Q: What does r2SCAN give for ScZrMnCo3 (space group R3m)?
A: The log moment slope with log volume is 1.55 and the hydrostatic bulk modulus is 130 GPa.

Q: What does r2SCAN give for β-Y5Mg24?
A: The bulk modulus is 42 GPa.